Calculated properties

CaYIrPd [F-43m] by r2SCAN → reflectance (450 nm) 47 %, reflectance (550 nm) 61 %, reflectance (633 nm) 66 %, reflectance (650 nm) 66 %
NaCa$_2$GaF$_8$ [Cmmm] by r2SCAN → energy above hull 47 meV/atom, cohesive energy 4.83 eV/atom, density 3.18 g/cm³